rhombohedral Ta₃AsP₆O₂₄ [R3] was studied in r2SCAN, where its max. e31,f (clamped film) equals 1.15 C m⁻².

CH3NH3AsO2·H2O [P21] was studied in r2SCAN+rVV10 and r2SCAN, where its max. e31,f (clamped film) equals 0.12 C m⁻² and its highest piezoelectric harvester figure of merit equals 0.26 GPa.